DFT results

## Ru0.375Ta2.625N5 (Cmcm, No. 63), random solid solution
DFT-r2SCAN results
mixing energy per atom (ΔE_mix): 62.0 meV/atom
ΔH_mix/[x(1 − x)]: 1.512 eV per shared site
net spin magnetic moment per atom: 0.05 μB per atom
density: 9.53 g cm⁻³
volume in excess of the Vegard's law prediction: 0.3 %

## Ga0.883Al0.117N (P63mc, No. 186), random solid solution
DFT-r2SCAN results
mixing energy per atom (ΔE_mix): 1.6 meV/atom
ΔH_mix/[x(1 − x)]: 0.031 eV per shared site
density: 5.81 g cm⁻³
volume in excess of the Vegard's law prediction: 0.0 %